Crystal	Space group	Method	Volume of the conventional unit cell [Å³]	Number of atoms in the cell	Volume per atom [Å³]
cubic Pr₃InN	Pm-3m, #221	CHGNet 0.3.0 (machine-learned potential)	132.8	5	26.56